First-principles data

Task: estimate the r²SCAN+rVV10 with HSE06 band edges result for a SrO2 (001) (I4/mmm)/C (100) (Fd-3m) junction, coincidence cell 2.
Answer: valence-band edge of SrO2 above that of C 1.12 eV and conduction-band edge of SrO2 above that of C 0.519 eV